First-principles data

## zirconium disulfide in P2₁/m
AM05 results
conventional cell volume (Z = 2): 118.5 Å³

## Ca₄SnTe₅ in P4/nmm
r²SCAN+rVV10 results
unit cell volume: 639.6 Å³
number of atoms in the cell: 20
volume per atom: 31.98 Å³

## Nb₂Au in Fmmm
HSE12 results
unit cell volume (Z = 4): 209.0 Å³

## Mn₂Fe₅Al in I4/mmm
HSE06 results
remark: doubtful: the cell isn't fully relaxed
unit cell volume (Z = 2): 205.2 Å³
volume per atom: 12.83 Å³